crystal & symmetry & functional & remark & total magnetic moment per formula unit [μB] \\
\hline
Li1 N2 O6 Rb1 & I$\bar{4}$2d, no. 122 & DFT-r2SCAN & - & 0.00 \\
U2O2Te & I4/mmm & r²SCAN+rVV10 & - & 0.00 \\
Na$_2$SeO$_4$ & Fddd & r²SCAN+rVV10 & - & 0.00 \\
In8Rh(PF6)7F6 & P1 & DFT-r2SCAN & the magnetic order is undecided & 0.00 \\
PdCu$_2$Be$_3$ & P$\bar{3}$m1 & r²SCAN+rVV10 & - & 0.00 \\
Ta$_4$Si & C2 & DFT-r2SCAN & - & 0.00 \\
Cs$_2$AuC$_6$ & P$\bar{3}$m1 & DFT-PBE & - & 0.00 \\
SrYSi$_4$N$_7$ & P6$_3$mc & r²SCAN+rVV10 & - & 0.00 \\